HSE06 predicts that Ba<sub>2</sub>FeSbO<sub>6</sub> in Fm-3m has a net moment of 0.00 μB/atom. PBE gives Rb<sub>2</sub>CaFeH<sub>6</sub> in Fm-3m a net moment of 0.00 μB/atom. r2SCAN+rVV10 predicts that calcium nitride fluoride in I4<sub>1</sub>/amd has a net moment of 0.00 μB/atom. PBE predicts that Fe<sub>3</sub>CoB<sub>2</sub> in Fmm2 has a net moment of 1.07 μB/atom.